First-principles data

| Crystal | Symmetry | Case | Theory | Result |
|---|---|---|---|---|
| AsNb8P7 | Cmm2 | - | DFT-HSE06 | lowest optical phonon at the zone centre (negative if imaginary) 94.62 cm⁻¹ |
| Fe-Pt-Pd compound Fe4Pt3Pd2 | C2/m | (001) face, film 7.7 angstroms in thickness | BEEF-vdW | density of states within about 0.2 eV of the Fermi level 0.788 states/eV per atom; spin polarisation near the Fermi level -61.41 %; largest spin moment on one atom 3.204 μB |